Computed values

According to DFT (PBEsol), sodium gold selenide (NaAuSe2) (C2/m) has a cell volume V (8 atoms) of 206.5 Å³.